Calculated properties

crystal; space group; theory; remark; result
orthorhombic Cu2CaNaO4; #38; r2SCAN+rVV10; -; cell volume V (Z = 2) 192.6 Å³
SrNiO2; Pmmn; r2SCAN+U; -; "cell volume 105.2 Å³; number of atoms in the cell 8"
HP3-SiS2; -; r²SCAN; -; "cell volume V 267.2 Å³; number of atoms in the cell 12"
Sr2MgO2I2; C2/m; GGA-PBEsol; -; "conventional cell volume 337.3 Å³; number of formula units Z 2; volume per atom 24.09 Å³"
Hf2TiSiGe; Pmc21; HISS; -; "cell volume V 173.3 Å³; number of atoms in the cell 10"
tetragonal In8IrCo3; #89; MACE-MPA-0 (machine-learned potential); -; "cell volume 233.0 Å³; number of formula units Z 1"
hexagonal Cu4AuSr; #187; GAM; -; "unit cell volume 112.3 Å³; number of atoms in the cell 6"
Al2ZrO5; Cmcm; GGA-PBEsol; -; "unit cell volume 356.0 Å³; number of atoms in the cell 32; volume per atom 11.13 Å³"
tetragonal Co2SmB2; #139; PET-OMat-S (machine-learned potential); -; "conventional cell volume (10 atoms) 124.6 Å³; volume per atom 12.46 Å³"
tetragonal Pd4Ti; #87; GGA-PBEsol; -; unit cell volume (Z = 2) 145.9 Å³
Ca4BiSbTe; I212121; optB86b-vdW; -; volume of the conventional unit cell (Z = 4) 847.3 Å³
C40 TaGe2; -; GGA-PBEsol; -; cell volume V (9 atoms) 142.3 Å³
orthorhombic GaAgSc3; #63; r²SCAN; -; "volume of the conventional unit cell 411.6 Å³; number of formula units Z 4"
cubic Ca2MgTeO6; #225; GGA-PBE; -; "volume of the conventional unit cell 488.9 Å³; number of formula units Z 4; volume per atom 12.22 Å³"
tetragonal CoFeMn; #107; MEAM (force field); -; "unit cell volume (Z = 2) 69.93 Å³; volume per atom 11.66 Å³"
vacancy-ordered double perovskite Cs2PtCl6; Fm-3m; GGA-PBEsol; -; cell volume (Z = 4) 1060 Å³
triclinic Ta3ScN6; #1; r²SCAN; -; "cell volume (20 atoms) 262.2 Å³; volume per atom 13.11 Å³"
NiTiF6; Fm-3m; PBE+U; -; "unit cell volume (Z = 4) 484.3 Å³; volume per atom 15.13 Å³"
hexagonal Zn4YCd; #191; MS2; -; "volume of the unit cell 106.8 Å³; number of formula units Z 1; volume per atom 17.79 Å³"
wurtzite ZnO; P63mc; MACE-MPA-0 (machine-learned potential); -; "unit cell volume 49.66 Å³; number of atoms in the cell 4; volume per atom 12.42 Å³"
orthorhombic Zn2GeO4; #36; MACE-MPA-0+D3(BJ) (machine-learned potential); -; "conventional cell volume 275.3 Å³; number of atoms in the cell 28"
monoclinic SnHfO4; #6; SevenNet-l3i5 (machine-learned potential); doubtful: it relaxed to a cell whose proportions differ from the given one's by over 8%; unit cell volume (6 atoms) 71.85 Å³
hexagonal ordered Na0.5Li0.5Se; #187; SevenNet-l3i5 (machine-learned potential); -; "unit cell volume (4 atoms) 92.95 Å³; volume per atom 23.24 Å³"
stannite SnZnCu2Se4; -; PET-MAD-S 1.6+D3(BJ) (machine-learned potential); -; "unit cell volume 363.9 Å³; number of atoms in the cell 16"